Calculated properties

MgHg2ZnSe4 in R3m by PET-OMat-S (machine-learned potential) → cell volume (hexagonal axes) 670.6 Å³, number of formula units Z 3, volume per atom 27.94 Å³
orthorhombic BaHgSe2 in Pmc21, #26 by r2SCAN → conventional cell volume (Z = 4) 512.3 Å³
orthorhombic AlBP2 in Amm2, #38 by PBE+D4 → volume of the unit cell (24 atoms) 440.7 Å³, volume per atom 18.36 Å³
tetragonal TiMoCu2Ge4 in P4mm, #99 by r2SCAN → volume of the conventional unit cell 116.8 Å³, number of formula units Z 1
orthorhombic Co3Ag in Pmmn, #59 by EAM (force field) → conventional cell volume 102.3 Å³, number of formula units Z 2
tetragonal Y3Al2 in P42/mnm, #136 by SevenNet-0 (machine-learned potential) → cell volume 520.6 Å³, number of atoms in the cell 20
tetragonal Fe3Co2Ni in P4/mmm, #123 by MEAM (force field) → cell volume 69.66 Å³, number of atoms in the cell 6
trigonal Hf2Se3Te in P-3m1, #164 by r²SCAN+D3(BJ) → cell volume 315.7 Å³, number of formula units Z 2
orthorhombic InGaPAs in Pmm2, #25 by LDA → unit-cell volume 187.7 Å³, number of atoms in the cell 8
rhombohedral Ti3Zn2B5 in R-3m, #166 by PBE → conventional cell volume (hexagonal axes) 636.6 Å³, number of atoms in the cell 60
hexagonal V3AlC2 in P63/mmc, #194 by r2SCAN → cell volume (Z = 2) 130.6 Å³
TiCo2Zn in Fm-3m by r2SCAN → cell volume (16 atoms) 195.4 Å³
rhombohedral NaSbN2 in R-3m, #166 by MACE-MPA-0 (machine-learned potential) → cell volume V (hexagonal axes) 155.0 Å³, number of atoms in the cell 12
rhombohedral Li3NbTe3S in R3m, #160 by PBEsol → unit cell volume (hexagonal axes, 24 atoms) 775.5 Å³, volume per atom 32.31 Å³
TaV2Si6 in C222 by r²SCAN+SOC → unit cell volume 237.6 Å³, number of atoms in the cell 18
tetragonal TiGa2 in I41/amd, #141 by r2SCAN → cell volume 369.8 Å³, number of atoms in the cell 24
tetragonal La2YAl3O9 in P4/mmm, #123 by MACE-MPA-0 (machine-learned potential) → volume of the conventional unit cell 162.4 Å³, number of formula units Z 1
monoclinic Zn2Sn2AsBiSb2 in C2, #5 by LDA → unit cell volume (Z = 2) 466.4 Å³
tetragonal CsSrBi in P4/nmm, #129 by r²SCAN+rVV10 → volume of the unit cell 294.9 Å³, number of atoms in the cell 6, volume per atom 49.15 Å³
cubic HfRuFeGa in F-43m, #216 by PBEsol → unit cell volume (16 atoms) 226.4 Å³, volume per atom 14.15 Å³
cubic VNiSi in F-43m, #216 by PET-OMat-S (machine-learned potential) → conventional cell volume 163.6 Å³, number of formula units Z 4
monoclinic ScNbSe4 in C2/m, #12 by PBEsol → cell volume (Z = 4) 641.3 Å³
NbMo5N6 in C2/m by r2SCAN → unit-cell volume (24 atoms) 243.4 Å³
cubic Ti3Sn in Pm-3n, #223 by r2SCAN → cell volume (8 atoms) 146.3 Å³, volume per atom 18.29 Å³
Ta2Ni3Rh in Amm2 by MACE-MPA-0 (machine-learned potential) → unit cell volume (Z = 2) 166.8 Å³
tetragonal BaSr2Pt2 in P4/mbm, #127 by r2SCAN → unit cell volume 300.5 Å³, number of atoms in the cell 10
rhombohedral In4BSb5 in R3m, #160 by r2SCAN → volume of the conventional unit cell (hexagonal axes, 30 atoms) 956.7 Å³, volume per atom 31.89 Å³
orthorhombic CuAlSeS in Pnma, #62 by PBE → volume of the conventional unit cell (Z = 4) 374.9 Å³
trigonal GeAs4Te7 in P-3m1, #164 by optB86b-vdW → conventional cell volume (Z = 1) 332.2 Å³, volume per atom 27.68 Å³
rhombohedral Ti6NO in R-3, #148 by PBEsol → volume of the unit cell (hexagonal axes, Z = 3) 320.4 Å³
orthorhombic Ca3Rh6As5 in Pmmn, #59 by r2SCAN → cell volume 497.6 Å³, number of atoms in the cell 28, volume per atom 17.77 Å³
orthorhombic TaAl2 in Pnma, #62 by r2SCAN → volume of the conventional unit cell 192.0 Å³, number of formula units Z 4